First-principles data

Compound, Symmetry, System, Functional, Remark, Result
orthorhombic copper germanium selenide, -, hafnium dissolved at low concentration, DFT-r2SCAN, it replaces Ge; with a chemical potential of 0.0 eV for the replaced atom, dissolution energy from the elemental solute -2.41 eV
AcFePtO6, "P312, #149", -, r2SCAN+U, -, electron density-of-states effective mass 18 m_0; Nc at 300 K 1.9e+21 cm⁻³; energy separation to the next conduction band of the same spin 0.02 eV; hole effective mass mh* 2.6 m_0; mh* (DOS) 3.7 m_0; hole effective density of states (Nv) at 300 K 1.8e+20 cm⁻³
PaO(OH)Se, "P2_1/m, #11", -, DFT-r2SCAN, -, me* along b 5.0 m_0; effective electron mass at 2° to the c direction 8.5 m_0; electron effective mass at 2° from the normal to the bc plane 31 m_0
Ca2Rh3PdAs4, "P-4m2, #115", -, DFT-r2SCAN, -, incompressibility 120 GPa